crystal  symmetry  theory  MLIP-relaxed volume (no DFT relaxation) [A^3/atom]  energy of formation ΔEf from a machine-learned interatomic potential at the geometry optimized with that potential rather than DFT [eV per atom]  ML-potential decomposition energy (negative if stable, structure relaxed by the potential and not by DFT) [meV per atom]
HfF3  Pm-3m  a learned potential, on a structure that the potential relaxed and DFT didn't  18.10  -3.350  445
Pt3Sb  P63/mmc  a learned potential, on a structure that the potential relaxed and DFT didn't  16.27  -0.143  88
TiVCu2Si2  P21/m  a learned potential, on a structure that the potential relaxed and DFT didn't  13.13  -0.388  51